First-principles data

## LiPaNi4 (F-43m)
r2SCAN meta-GGA results
zz component of the Li electric-field-gradient tensor in its principal axis system: 0.00 ×10²¹ V/m²
zz component of the Pa electric-field-gradient tensor in its principal axis system: 0.00 ×10²¹ V/m²
zz component of the Ni electric-field-gradient tensor in its principal axis system: -5.62 ×10²¹ V/m²
EFG asymmetry (Ni): 0.00
size of the Ni NMR quadrupolar coupling CQ: 22.0 MHz
max. NQR freq. (Ni): 11.0 MHz

## tetragonal Fr₂PoBr₄Cl₂ (I4/mmm, #139)
r2SCAN+rVV10 results
zz component of the Fr electric-field-gradient tensor in its principal axis system: -1.63 ×10²¹ V/m²
EFG asymmetry (Fr): 0.00
zz component of the Po electric-field-gradient tensor in its principal axis system: 19.7 ×10²¹ V/m²
EFG asymmetry (Po): 0.00
zz component of the Br electric-field-gradient tensor in its principal axis system: 32.5 ×10²¹ V/m²
EFG asymmetry (Br): 0.03